Calculated properties

r²SCAN+rVV10 run on K3Tl2InI6 (C2/m) finished: E_f = -1.15 eV per atom
MS-B86bl run on Ti4AuHgC2 (P-6m2) finished: E_f = -0.69 eV per atom